Simulation summary

| formula | space group | system | functional | remark | result |
|---|---|---|---|---|---|
| GaIn3S2Se2 | Cm | pressure: 6 GPa | r²SCAN+D3(BJ) | - | a 11.43 Å; lattice parameter b 3.864 Å; c 8.182 Å; density 6.269 g/cm3; average nearest-neighbour interatomic distance 2.498 Å; shortest Se nearest-neighbour distance 2.437 Å |
| ordered Ga0.875Al0.125Sb | F-43m | V_Sb defect, 16e position (0.37, 0.37, 0.37), grown under conditions most conducive to this defect | r²SCAN+rVV10 with HSE06 band edges | further charges may be stable | formation energy with the Fermi level at midgap 2.80 eV |
| GeMnN2 | P6_3/mmc | - | rMS-RPBEl | - | magnetic moment per atom 0.68 μB per atom |
| MoW6 | R-3 | - | r²SCAN | - | shear modulus μ 157 GPa; elastic modulus (E) 403 GPa; Poisson ratio 0.29; density 17.9 g/cm3; bulk modulus (K) 313 GPa; universal anisotropy index (5G_V/GR + KV/KR − 6) 0.04 |
| Sr8O7 | Fm-3m | - | r²SCAN | - | magnetic moment per atom 0.00 μB per atom |
| Sr2Pd3Au | R-3m | - | r²SCAN | - | absorption cross section per unit volume of a small sphere in water from 400 to 700 nm 21 μm²/μm³; absorption cross section per unit volume of a small sphere in water from 700 to 1350 nm 6.0 μm²/μm³ |
| marrite (AgAsPbS3) | - | (0 0 1) surface, 10.8 Å thick film | vdW-DF-C09 | - | CBM depth below vacuum 3.75 eV |
| Al2B28Be | P1 | - | r²SCAN | - | VB1–VB2 splitting 0.41 eV |
| Ba3Nb6Si4O26 | P31m | - | r²SCAN | - | calculated energy band gap 3.35 eV |
| MoRh3V2 | P4/mmm | - | r²SCAN | - | interband ε2 averaged over 800–2500 nm 36 |
| In2Al2NAs3 | P-4m2 | - | r²SCAN | - | E_form -0.34 eV/atom |
| CuAlF5 | Immm | - | r²SCAN | - | valence-band separation Ev1 − Ev2 within the VBM spin channel 0.68 eV |
| Cd4Al6O13 | I-43m | - | r²SCAN+rVV10 | - | bulk modulus K 119 GPa |
| Cd6MgSe8Zn | P-42m | S_Se defect (next to 3 Cd and 1 Mg), site fraction 1/16 | MACE-MPA-0 (machine-learned potential) | - | substitution energy E_sub -0.07 eV |
| Ag2CsNaSe2 | P-3m1 | - | HSE06 | - | calculated smallest valence-to-conduction band separation at the same k-point 1.15 eV; bandgap calculated with spin–orbit coupling (SOC) 1.12 eV |
| Im-3m Ta(110) on P212121 Ag2SiO3(010) | - | - | r²SCAN+rVV10 | - | shortest distance across the interface 2.11 Å; potential step due to the interface dipole 0.23 eV |
| Co7Pt | Immm | - | PBEsol | - | electronic density of states near the Fermi level (within about 0.4 eV) 1.152 states/eV per atom; degree of spin polarisation around EF -60.20 %; largest atomic spin magnetic moment 1.794 μ_B |
| Cu2SSeTeZr | C2/m | - | r²SCAN | - | volume 21.6 A^3/atom |
| I6InNp | C2 | - | r²SCAN+rVV10 shifted to the HSE06 gap | - | calculated optical absorption onset relative to Eg 0.10 eV; direct absorption edge (α = 10 μm⁻¹) 2.32 eV; direct optical absorption coefficient α at λ = 589 nm 1.4 per μm; ideal PCE at 0.5 μm absorber thickness (direct transitions only) 15.5 % |
| Ca4Si2O7F2 | P21/c | S on F's site, site 4e at 0.43 0.51 0.6, in the growth that favours it most | r²SCAN with HSE06 band edges | - | formation energy with the Fermi level at midgap 1.99 eV |
| Ca6PtSb2 | P-62m | - | r²SCAN+rVV10 | - | E_form -0.93 eV/atom |
| C6H12Li2O12S2 | P-1 | p-type conduction | HSE06 + spin-orbit coupling | The holes are so heavy that they may hop rather than move in bands, which the calculation assumes | thermopower S with 1e+18 carriers/cm³ at 900 K 760 μV/K; thermopower S with 1e+19 carriers/cm³ at 900 K 561 μV/K; thermopower S with 1e+20 carriers/cm³ at 900 K 362 μV/K; thermopower S with 1e+21 carriers/cm³ at 900 K 151 μV/K |
| Li3PS4 | Pmn21 | (010) surface, ending in Li2S2 over PS, from the bulk band edges | r²SCAN | - | CBM depth below vacuum 3.12 eV |
| InRuO3 | Pnma | - | r²SCAN | - | min(E_non-FM) − EFM 20 meV per magnetic atom |